Simulation summary

AgInTeS in I2_12_12_1
functional: r2SCAN+rVV10 and r2SCAN
electron Fröhlich coupling constant: 0.234
polaron binding energy for electrons: 6.3 meV
effective mass of the electron polaron: 0.10 m₀
Frohlich coupling strength for holes: 0.592
polaron binding energy Ep (holes): 16 meV
m_pol (holes): 0.91 m₀

CrTe in P6_3/mmc
functional: r²SCAN
K0: 65 GPa